First-principles data

According to r2SCAN, orthorhombic Cu$_{2}$TiSeTe$_{2}$ (space group Cmc2$_{1}$) has a distance from Te to its farthest first-shell neighbor of 2.914 angstrom.